Computed values

## Al1 F6 Y1 [R-3]
DFT (r2SCAN) results
conventional cell volume (hexagonal axes, Z = 3): 348.7 Å³

## As4 Ba4 Hf1 [P4_2/nmc]
r2SCAN+rVV10 results
unit cell volume: 629.3 Å³
number of atoms in the cell: 18

## TaTe2H [R3m]
SCAN+rVV10 results
conventional cell volume (hexagonal axes): 245.5 Å³
number of formula units Z: 3

## Al2 C4 Hf3 W3 [P3m1]
DFT (PBEsol) results
unit cell volume (Z = 1): 158.7 Å³

## ordered PbS0.4Se0.6 [R-3m]
DFT-LDA results
cell volume V (hexagonal axes, 30 atoms): 780.0 Å³

## B1 La1 S3 [Pna2_1]
DFT (r2SCAN) results
cell volume V (Z = 4): 425.8 Å³
volume per atom: 21.29 Å³

## cubic SrF2 [Fm-3m]
AFQMC results
cell volume: 193.7 Å³
number of formula units Z: 4

## double perovskite CaHe2ZrF6
DFT (r2SCAN) results
cell volume: 622.5 Å³
number of formula units Z: 4

## C40 TaGe2
DFT (PBE) results
unit cell volume: 148.5 Å³
number of atoms in the cell: 9

## Nb1 O3 Rb1 [P4mm]
hybrid DFT (HSE06) results
unit cell volume: 82.72 Å³
number of atoms in the cell: 5

## Ge3 La2 Zn6 [P-62m]
DFT (r2SCAN) results
cell volume: 211.0 Å³
number of formula units Z: 1

## LiNbO3-type ZnSnO3
DFT-LDA results
conventional cell volume (hexagonal axes, Z = 6): 331.0 Å³

## La3ZnCd2 [P4/mmm]
DFT (PBEsol) results
conventional cell volume: 164.9 Å³
number of atoms in the cell: 6
volume per atom: 27.48 Å³

## In2AlPAs2 [Imm2]
PET-OMat-S (machine-learned potential) results
volume of the unit cell: 316.0 Å³
number of atoms in the cell: 12

## Zr2Ir6B [Fm-3m]
DFT (PBEsol) results
unit cell volume: 518.0 Å³
number of formula units Z: 4

## P1 S1 U1 [P4/nmm]
DFT (r2SCAN) results
conventional cell volume: 120.0 Å³
number of formula units Z: 2
volume per atom: 20.00 Å³